{"formula": "SnSi7", "sg": "Pm", "xc": "PBE", "volume of the conventional unit cell [Å³]": 353.0, "number of formula units Z": 2, "volume per atom [Å³]": 22.06}
{"formula": "ZrFeIrIn", "sg": "F-43m", "xc": "SCAN", "volume of the unit cell (Z = 4) [Å³]": 255.5}
{"formula": "cubic zirconium trialuminide", "xc": "PBEsol", "cell volume V [Å³]": 67.58, "number of atoms in the cell": 4}
{"formula": "germanium diselenide (GeSe2)", "sg": "I-42d", "xc": "PBEsol", "conventional cell volume (Z = 4) [Å³]": 320.0, "volume per atom [Å³]": 26.67}
{"formula": "Zn13Al16", "sg": "I-43m", "xc": "r²SCAN", "unit-cell volume (Z = 2) [Å³]": 921.6}
{"formula": "CsPt2Se3", "sg": "R-3m", "xc": "PBE", "unit cell volume (hexagonal axes) [Å³]": 1081, "number of formula units Z": 6, "volume per atom [Å³]": 30.03}
{"formula": "InGaPSb", "sg": "Pmm2", "xc": "r²SCAN", "unit cell volume [Å³]": 216.9, "number of formula units Z": 2, "volume per atom [Å³]": 27.12}
{"formula": "Zn3In3As2PTe3", "sg": "Cm", "xc": "MACE-MPA-0+D3(BJ) (machine-learned potential)", "cell volume V (Z = 2) [Å³]": 671.6}
{"formula": "InCr2BS6", "sg": "C2/m", "xc": "r2SCAN+rVV10", "unit cell volume [Å³]": 751.2, "number of atoms in the cell": 40, "volume per atom [Å³]": 18.78}
{"formula": "1T-SnSSe", "xc": "PET-OMat-S+D3(BJ) (machine-learned potential)", "volume of the unit cell (3 atoms) [Å³]": 72.76}
{"formula": "Ba2ZnN2", "sg": "I4/mmm", "xc": "r²SCAN", "unit-cell volume (10 atoms) [Å³]": 225.0}
{"formula": "ordered Hf0.5Ti0.5WO4", "sg": "Imm2", "xc": "PET-OMAD-S (machine-learned potential)", "unit cell volume (24 atoms) [Å³]": 271.3, "volume per atom [Å³]": 11.30}
{"formula": "Ru5Ni4", "sg": "I4/mmm", "xc": "r²SCAN", "cell volume [Å³]": 221.8, "number of atoms in the cell": 18}
{"formula": "ordered Sn0.125Ge0.125Si0.75O2", "sg": "C2/m", "xc": "SevenNet-0+D3(BJ) (machine-learned potential)", "unit-cell volume [Å³]": 414.4, "number of atoms in the cell": 48}
{"formula": "LaHg2", "sg": "P6/mmm", "xc": "r²SCAN", "unit cell volume [Å³]": 79.96, "number of atoms in the cell": 3, "volume per atom [Å³]": 26.65}
{"formula": "Ce2CuBr8", "sg": "P1", "xc": "r2SCAN+rVV10", "cell volume V [Å³]": 331.3, "number of atoms in the cell": 11}